DFT results

rigid-ion Morse (force field) run on TiO2 [Fd-3m] finished: unit cell volume = 558.6 Å³, number of atoms in the cell = 24
r²SCAN run on CrCo5 [P-62m] (remark: doubtful) finished: unit cell volume = 65.82 Å³, number of formula units Z = 1
r²SCAN run on ScAu2Sb [P4/mmm] finished: unit cell volume (Z = 1) = 79.51 Å³
r²SCAN+rVV10 run on KLiMg2Si4O10F2 [C2/m] finished: unit cell volume = 462.4 Å³, number of formula units Z = 2
r²SCAN run on Co4Rh7Zn2Ga6Ge [P4/mmm] finished: unit cell volume = 261.0 Å³, number of formula units Z = 1
PBEsol run on SrRu2SiAs [I4mm] (remark: doubtful: it relaxed to a cell whose proportions differ from the given one's by over 8%) finished: unit cell volume (Z = 2) = 181.0 Å³
r²SCAN run on Pd3(AsO4)2 [P-1] finished: unit cell volume (Z = 1) = 185.1 Å³
r²SCAN run on CuNi2Te4 [Fd-3m] finished: unit cell volume (Z = 8) = 1261 Å³
r²SCAN run on Ti4VMoC3N3 [P63mc] finished: unit cell volume = 230.4 Å³, number of formula units Z = 2, volume per atom = 9.600 Å³
MACE-MPA-0 (machine-learned potential) run on Li8SnO6 [P63cm] finished: unit cell volume (30 atoms) = 312.4 Å³
r²SCAN run on Cd2Be5Te7 [R3m] finished: unit cell volume (hexagonal axes, Z = 3) = 1090 Å³, volume per atom = 25.96 Å³
CHGNet 0.3.0 (machine-learned potential) run on MnTe [Cmcm] (remark: doubtful) finished: unit cell volume (Z = 4) = 181.9 Å³